First-principles data

## rhombohedral barium titanate
HSE06 results
unit cell volume (hexagonal axes): 194.1 Å³
number of formula units Z: 3

## LiLa2CoO6 in R-3
r2SCAN+U results
conventional cell volume (hexagonal axes, Z = 3): 335.1 Å³
volume per atom: 11.17 Å³

## BaPbTi2O6 in I4mm
PBE results
remark: doubtful: it relaxed to a cell whose proportions differ from the given one's by over 8%
unit cell volume: 279.4 Å³
number of formula units Z: 2

## S5 Ta2 in Pmm2, no. 25
MACE-MPA-0 (machine-learned potential) results
unit-cell volume: 316.6 Å³
number of atoms in the cell: 14
volume per atom: 22.62 Å³